FeO₆Pb₂Ru (space group I4mm) was studied in hybrid DFT (HSE06), where its conventional cell volume (Z = 2) equals 260.4 Å³.
GeS (space group P3m1) was studied in rVV10, where its conventional cell volume (2 atoms) equals 48.26 Å³ and its volume per atom equals 24.13 Å³.
Within r²SCAN+rVV10, La2Os2I (space group P63/mmc) is found to have a conventional cell volume of 286.6 Å³ and a number of formula units Z of 2.
AgMgPdY (space group F4̄3m) was studied in DFT (PBEsol), where its conventional cell volume equals 311.5 Å³, its number of formula units Z equals 4 and its volume per atom equals 19.47 Å³.
Within r²SCAN+rVV10, AlN₅Zr₃ (space group C2/m) is found to have a conventional cell volume of 457.2 Å³, a number of atoms in the cell of 36 and a volume per atom of 12.70 Å³.
pyrite-type IrO₂ was studied in rev-vdW-DF2, where its conventional cell volume equals 118.5 Å³ and its number of atoms in the cell equals 12.
Ag₃Cu₂NiSn₂ (space group Amm2) was studied in DFT (PBE), where its conventional cell volume (Z = 2) equals 276.3 Å³ and its volume per atom equals 17.27 Å³.
Within DFT (PBEsol), BaCaS₃SeSr₂ (space group Pm) is found to have a conventional cell volume of 221.8 Å³ and a number of formula units Z of 1.